First-principles data

diamond cubic Si (Fd-3m), Sb on Si's site next to a vacancy of Si | HSE | net spin moment (charge -2): 1 μB
cubic diamond (C), C–Mg complex (C_{i}–Mg_{C}) | HSE (remark: Mg_C–C_i(+1) has rearranged away from the named sites) | net spin moment (charge +1): 1 μB